Task: estimate the the study of a defect in DD-RSH-CAM (with r2SCAN's lattice and size correction) result for a copper-for-magnesium substitution in MgZn₃Se₄ [I-42m].
Answer: defect acceptor ionization energy EA − EV from DD-RSH-CAM 1.93 eV and deepest defect level from the nearest band edge (DD-RSH-CAM) 1.46 eV